Calculated properties

GaRhMnTi [No. 119] was studied in r²SCAN, where its largest local spin moment inside an integration sphere equals 3.64 Bohr magnetons.